{"compound": "rhombohedral Y3Fe2Co6Ni intermetallic", "space_group": "R-3m, no. 166", "method": "DFT-r2SCAN", "incompressibility [GPa]": 122}
{"compound": "monoclinic TaMo5 intermetallic", "space_group": "P2/m, no. 10", "method": "PET-MAD-S 1.6 (machine-learned potential)", "V/N [Å^3/atom]": 16.1}
{"compound": "trigonal Rh2AgB (rhodium silver boride)", "space_group": "P-3m1, no. 164", "method": "DFT-r2SCAN", "imaginary dielectric function ε_2 (interband only) at 3 eV": 8.6, "imaginary dielectric function ε_2 (interband only) at 5 eV": 6.8}
{"compound": "orthorhombic PrAsS", "space_group": "Pnma, no. 62", "method": "r2SCAN + SOC", "remark": "The undoped crystal's own electrons and holes change the coefficient by 10 μV/K or more up to 10¹⁸ per cm³ at 300 K, up to 10¹⁹ at 600 K and up to 10²⁰ at 900 K, and the second set's often at heavier doping and lower temperature too. Those values, of which some even have their sign reversed, hang on the gap, and on giving electrons and holes the same relaxation time. r2SCAN usually makes a gap too narrow. In the DFT code and without spin-orbit coupling, HSE06 gives these bands a gap of 0.05 eV", "Seebeck coefficient S of the undoped material at 300 K [μV K⁻¹]": -48, "Seebeck coefficient S of the undoped material at 600 K [μV K⁻¹]": -56, "Seebeck coefficient S of the undoped material at 900 K [μV K⁻¹]": -66}
{"compound": "Ba2Mn3As2O2", "space_group": "I4/mmm", "method": "DFT-r2SCAN", "heat of formation [eV atom⁻¹]": -1.64}
{"compound": "orthorhombic CdCo(AsO4)(OH)", "space_group": "Pnma, no. 62", "method": "DFT-HSE06", "maximum magnitude of the atomic-sphere moment μ(Co) [μB]": 2.59}
{"compound": "orthorhombic LaTaON2", "space_group": "Fmmm, no. 69", "system": "p-type carriers", "method": "r2SCAN + SOC", "remark": "The undoped crystal's own electrons and holes change the coefficient by 10 μV/K or more up to 10¹⁹ per cm³ at 900 K, and the second set's often at heavier doping and lower temperature too. Those values hang on the gap, and on giving electrons and holes the same relaxation time. r2SCAN usually makes a gap too narrow. HSE06 gives these bands a gap of 1.60 eV", "thermoelectric power (TEP) at 600 K with doping of 1e+18 per cubic centimetre [μV K⁻¹]": 693, "thermoelectric power (TEP) at 600 K with doping of 1e+19 per cubic centimetre [μV K⁻¹]": 495, "thermoelectric power (TEP) at 600 K with doping of 1e+20 per cubic centimetre [μV K⁻¹]": 301, "thermoelectric power (TEP) at 600 K with doping of 1e+21 per cubic centimetre [μV K⁻¹]": 126}
{"compound": "CdBeSe2", "space_group": "I-42d", "system": "electrons", "method": "r2SCAN + SOC", "peak thermoelectric power factor per relaxation time at 300 K [×10¹⁰ W/(m K² s)]": 1.7, "peak thermoelectric power factor per relaxation time at 600 K [×10¹⁰ W/(m K² s)]": 4.7, "peak thermoelectric power factor per relaxation time at 900 K [×10¹⁰ W/(m K² s)]": 8.3}
{"compound": "triclinic AmHP4O12", "space_group": "P-1, no. 2", "method": "DFT-r2SCAN", "principal component of the electric field gradient at the hydrogen site [×10²¹ V/m²]": 3.00, "η_Q(H)": 0.11, "H NQCC (absolute value) [MHz]": 0.207, "highest nuclear quadrupole resonance frequency of hydrogen [MHz]": 0.161}
{"compound": "orthorhombic YRuZn2 intermetallic", "space_group": "Pnma, no. 62", "method": "DFT-r2SCAN", "principal component of the electric field gradient at the zinc site [×10²¹ V/m²]": 7.22, "η_Q(Zn)": 0.57, "Zn NQCC (absolute value) [MHz]": 21.3, "highest nuclear quadrupole resonance frequency of zinc [MHz]": 6.05}
{"compound": "hexagonal ZrCu2Zn3 intermetallic", "space_group": "P63/mmc, no. 194", "method": "DFT-r2SCAN", "imaginary dielectric function ε_2 (interband only) at 0.5 eV": 37, "imaginary dielectric function ε_2 (interband only) at 0.75 eV": 44, "imaginary dielectric function ε_2 (interband only) at 1 eV": 44, "imaginary dielectric function ε_2 (interband only) at 1.25 eV": 47, "imaginary dielectric function ε_2 (interband only) at 1.5 eV": 32, "imaginary dielectric function ε_2 (interband only) at 2 eV": 18}
{"compound": "Ir3AgCu4", "space_group": "Pmm2", "method": "SevenNet-l3i5 (machine-learned potential)", "remark": "without LO-TO splitting", "highest Γ-point phonon frequency [cm-1]": 217}
{"compound": "rhombohedral MgIn2SnO6 (magnesium indium tin oxide)", "space_group": "R3, no. 146", "system": "at 600 K", "method": "DFT-r2SCAN", "cutoff frequency for 50% of the phonon heat transport in 100 nm grains [cm-1]": 76, "cutoff frequency for 90% of the phonon heat transport in 100 nm grains [cm-1]": 159}
{"compound": "tetragonal Cs2Ba2AsSb", "space_group": "P4mm, no. 99", "system": "at 1 GPa", "method": "r2SCAN+D4", "lowest Γ-point phonon frequency excluding acoustic modes (imaginary reported as negative) [cm-1]": 26.44, "⟨ε_∞⟩": 6.099, "n_avg (long-wavelength limit, mean over directions)": 2.470}
{"compound": "fcc Au (100)/orthorhombic PbZrO3 (001) junction", "method": "r2SCAN+rVV10", "shortest interatomic distance across the interface [angstrom]": 2.28, "interface dipole [eV]": 1.30}
{"compound": "rhombohedral CaCu2Al intermetallic", "space_group": "R-3m, no. 166", "method": "DFT-r2SCAN", "V/N [Å^3/atom]": 16.9}